1. tetragonal Li4UO5 (space group I4/m, #87), electrons in the conduction band: r2SCAN with spin–orbit coupling (remark: The electrons are so heavy that they may hop rather than move in bands, which the calculation assumes) maximum power factor divided by relaxation time at 300 K 4.6 ×10¹⁰ W/(m K² s), maximum power factor divided by relaxation time at 600 K 2.8 ×10¹⁰ W/(m K² s), maximum power factor divided by relaxation time at 900 K 2.2 ×10¹⁰ W/(m K² s)
2. orthorhombic Rb2O2H2SeCl4 (space group Cmc21, #36), free holes: HSE06 with spin–orbit coupling maximum power factor divided by relaxation time at 300 K 8.2 ×10¹⁰ W/(m K² s), maximum power factor divided by relaxation time at 600 K 18 ×10¹⁰ W/(m K² s), maximum power factor divided by relaxation time at 900 K 23 ×10¹⁰ W/(m K² s)
3. C3H5LiO2 (space group P21/c), holes: r2SCAN with spin–orbit coupling (remark: The holes are so heavy that they may hop rather than move in bands, which the calculation assumes) maximum power factor divided by relaxation time at 600 K 4.0 ×10¹⁰ W/(m K² s), maximum power factor divided by relaxation time at 900 K 4.3 ×10¹⁰ W/(m K² s)
4. hexagonal LaMgGa (space group P-62m, #189), electrons in the conduction band: r2SCAN with spin–orbit coupling (remark: The undoped crystal's own electrons and holes change the coefficient by 10 μV/K or more up to 10²¹ per cm³ at 300 K, up to 10²¹ at 600 K and up to 10²¹ at 900 K, and the second set's often at heavier doping and lower temperature too. Those values hang on the overlap, and on giving electrons and holes the same relaxation time. r2SCAN can close a real gap. HSE06 gives these bands no gap) maximum power factor divided by relaxation time at 300 K 9.4 ×10¹⁰ W/(m K² s), maximum power factor divided by relaxation time at 600 K 19 ×10¹⁰ W/(m K² s), maximum power factor divided by relaxation time at 900 K 16 ×10¹⁰ W/(m K² s)